{"formula": "ZnCu2B2S5", "sg": "P1", "case": "compare: mixture", "xc": "BEEF-vdW against the same mixture", "energy in BEEF-vdW above the mixture of its competing phases [meV per atom]": 36}
{"formula": "Sn2AuNiLa2", "sg": "P3m1", "case": "compare: mixture", "xc": "BEEF-vdW against the same mixture", "energy in BEEF-vdW above the mixture of its competing phases [meV per atom]": 40}
{"formula": "Ga3Mg2Li", "sg": "Cmmm", "case": "compare: mixture", "xc": "BEEF-vdW against the same mixture", "energy in BEEF-vdW above the mixture of its competing phases [meV per atom]": 0.0}
{"formula": "Mg3SiS4Br2", "sg": "P2_1", "case": "compare: mixture", "xc": "BEEF-vdW against the same mixture", "energy in BEEF-vdW above the mixture of its competing phases [meV per atom]": 32}
{"formula": "thorium monoxide", "sg": "Fm-3m", "case": "compare: mixture", "xc": "BEEF-vdW against the same mixture", "energy in BEEF-vdW above the mixture of its competing phases [meV per atom]": 318}
{"formula": "VTiSi4", "sg": "F222", "case": "compare: mixture", "xc": "BEEF-vdW against the same mixture", "energy in BEEF-vdW above the mixture of its competing phases [meV per atom]": 17}
{"formula": "ZnBePt", "sg": "Cmcm", "case": "compare: mixture", "xc": "BEEF-vdW against the same mixture", "energy in BEEF-vdW above the mixture of its competing phases [meV per atom]": 44}
{"formula": "TiZrN", "sg": "Cmmm", "case": "compare: mixture", "xc": "BEEF-vdW against the same mixture", "energy in BEEF-vdW above the mixture of its competing phases [meV per atom]": 27}